DFT results

Ta2MoFe (space group P4/mmm)
functional: r2SCAN meta-GGA
remark: With all its spins parallel, the crystal lies 7.2 meV per spin above this order in r2SCAN, which is far less than in the model. So its spins don't follow the model, and none of these values can be relied on
Néel temperature: 332 K
magnetic transition temperature (MFA): 409 K
width of the magnon spectrum: 236 meV
maximum spin wave speed c_max: 32 km/s

Ba2NiTe4O10Cl2 (space group P-1)
functional: r2SCAN+U
Néel temperature: 0.84 K
magnetic transition temperature (MFA): 2.4 K
Curie–Weiss temperature: -1.9 K
width of the magnon spectrum: 0.69 meV
maximum spin wave speed c_max: 0.46 km/s

SrLaMnTaO6 (space group Pc)
functional: r2SCAN+U
Néel temperature: 6.9 K
magnetic transition temperature (MFA): 12 K
Curie–Weiss temperature: -27 K

ZnMnP2O7 (space group P-1)
functional: r2SCAN+U
Néel temperature: 3.9 K
magnetic transition temperature (MFA): 7.1 K
Curie–Weiss temperature: -9.3 K
width of the magnon spectrum: 0.79 meV
maximum spin wave speed c_max: 0.47 km/s
slowest magnon speed: 0.11 km/s

Na2Cr2SnSe6 (space group C2/m)
functional: r2SCAN meta-GGA
Néel temperature: 51 K
magnetic transition temperature (MFA): 130 K
Curie–Weiss temperature: 74 K
width of the magnon spectrum: 48 meV
maximum spin wave speed c_max: 6.2 km/s
slowest magnon speed: 0.98 km/s

FeZrF6 (space group Immm)
functional: r2SCAN+U
Néel temperature: 1.8 K
magnetic transition temperature (MFA): 4.0 K
Curie–Weiss temperature: -5.0 K

La2FeIrSi4 (space group Amm2)
functional: r2SCAN meta-GGA
remark: The state that began with all its spins parallel has lost its moments, and lies 47 meV per spin above this order in r2SCAN, which is far less than parallel spins do in the model. So its spins don't follow the model, and none of these values can be relied on
Néel temperature: 347 K
magnetic transition temperature (MFA): 481 K
Curie–Weiss temperature: -498 K
width of the magnon spectrum: 226 meV
maximum spin wave speed c_max: 130 km/s
slowest magnon speed: 77 km/s

Sr3AgO4 (space group P4/mmm)
functional: r2SCAN meta-GGA
Néel temperature: 253 K
magnetic transition temperature (MFA): 412 K
Curie–Weiss temperature: 399 K
width of the magnon spectrum: 394 meV